Computed values

Formula  Symmetry  Theory  Re(ε) at 633 nm  Imaginary part of the dielectric constant at a wavelength of 633 nm
MgNiRuSi  F-43m  r2SCAN  0.88  15
Y8BSe4S3  R-3m, #166  r2SCAN  -2.4  6.0
ScTi2AuN  P4/mmm, #123  r2SCAN  3.2  19
Ni4CuGe  C2/m, #12  r2SCAN  -7.4  16